At the DFT-r2SCAN level, GaAl₃H₁₂ in R-3m shows a unit cell volume (hexagonal axes) of 553.9 Å³ and a number of formula units Z of 3. According to r2SCAN+rVV10, sodium yttrium chloride in Fm-3m has a unit cell volume of 1140 Å³ and a number of atoms in the cell of 40. At the DFT-r2SCAN level, Al₂Hf₂C₃ in C2/m shows a unit cell volume (14 atoms) of 176.1 Å³. According to r2SCAN+rVV10, C₃H₄BrN₃O₃Pb in Pna2₁ has a unit cell volume (60 atoms) of 732.6 Å³. At the SevenNet-0 (machine-learned potential) level, ordered In₀.₅Ga₀.₅AlO₃ in R3 shows a cell volume (hexagonal axes) of 299.4 Å³, a number of atoms in the cell of 30 and a volume per atom of 9.979 Å³. According to DFT-PBEsol, Al₂GaN₃ in Cc has a unit-cell volume of 258.5 Å³, a number of atoms in the cell of 24 and a volume per atom of 10.77 Å³. At the MACE-MPA-0+D3(BJ) (machine-learned potential) level, NbTaTl₂O₆ in P4/mmm shows a cell volume of 135.5 Å³ and a number of formula units Z of 1. At the r2SCAN+rVV10 level, NbTiS₄ in C2/m shows a volume of the conventional unit cell (12 atoms) of 232.1 Å³. At the PET-OMAD-S (machine-learned potential) level, Cd₂Si in Fm-3m shows a unit cell volume of 257.6 Å³, a number of atoms in the cell of 12 and a volume per atom of 21.47 Å³. At the DFT-r2SCAN level, Pt₂Rh₁₂As₇ in R-3 shows a unit cell volume (hexagonal axes, 63 atoms) of 979.0 Å³. At the PET-OMAD-S (machine-learned potential) level, ordered YAl₀.₅In₀.₅N₂ in Pmm2 shows a unit cell volume (8 atoms) of 99.59 Å³. According to DFT-r2SCAN, Ga₅Rh₆Hf in Cmmm has a volume of the unit cell of 339.1 Å³, a number of atoms in the cell of 24 and a volume per atom of 14.13 Å³. At the optB88-vdW level, NbO2F in Cc shows a volume of the unit cell of 215.2 Å³, a number of atoms in the cell of 16 and a volume per atom of 13.45 Å³. At the PET-OMat-S (machine-learned potential) level, open-framework silicon (Si24) shows a unit-cell volume (24 atoms) of 528.4 Å³ and a volume per atom of 22.02 Å³. According to DFT-PBEsol, Sn₂Mn₂Yb in I4/mmm (remark: not the ground state) has a volume of the conventional unit cell of 201.1 Å³ and a number of formula units Z of 2. At the rigid-ion Morse (force field) level, SnZrBa₂O₆ in I4/m shows a conventional cell volume (Z = 2) of 287.9 Å³. At the r2SCAN+U level, MnAg₃O₄ in P-43n shows a cell volume (Z = 2) of 223.2 Å³. At the PET-OMat-S (machine-learned potential) level, Mo₇CrN₈ in P3m1 shows a volume of the conventional unit cell of 158.5 Å³, a number of atoms in the cell of 16 and a volume per atom of 9.909 Å³. At the DFT-r2SCAN level, GdBiS3 in Pnma shows a cell volume of 479.4 Å³ and a number of atoms in the cell of 20. According to DFT-r2SCAN, GaAuPd₂O₅ in P2₁/m has a unit cell volume of 889.2 Å³ and a number of formula units Z of 8. At the DFT (LDA) level, strontium molybdate in Cmcm shows a cell volume V (Z = 4) of 369.7 Å³. According to PBE0, SnTi₈Ca₃F₄₀ in Cm has a conventional cell volume (104 atoms) of 1680 Å³. According to DFT-r2SCAN, V₂BiSmO₈ in I4₁32 has a cell volume V (Z = 12) of 2003 Å³. According to DFT-PBE, BiCaI in Fmmm has a cell volume V of 831.7 Å³ and a number of atoms in the cell of 24. At the DFT-r2SCAN level, beta-UO2(SO4) in P21/c shows a volume of the unit cell (Z = 4) of 497.0 Å³. According to DFT-r2SCAN, MgGaAlSeS2Te in P1 has a unit-cell volume of 179.0 Å³, a number of formula units Z of 1 and a volume per atom of 25.58 Å³. At the DFT-HSE06 level, Nb₃K₂Cl₉ in C2/m shows a conventional cell volume (56 atoms) of 1521 Å³. At the optB86b-vdW level, ZnMg₂O₃ in P-6m2 shows a volume of the unit cell (Z = 2) of 135.4 Å³. At the DFT-PBE level, LiZn₄PBi₂ in P4/mmm shows a unit cell volume of 225.7 Å³ and a number of formula units Z of 1. At the r2SCAN+U level, W₄RuZn₃O₁₆ in P2/c shows a conventional cell volume (Z = 2) of 526.6 Å³ and a volume per atom of 10.97 Å³. According to DFT-PBEsol, AlPd in R-3m has a unit-cell volume (hexagonal axes, Z = 3) of 84.56 Å³. At the vdW-DF-cx level, GaInSe₂ in P6₃mc shows a conventional cell volume of 217.1 Å³, a number of formula units Z of 2 and a volume per atom of 27.14 Å³.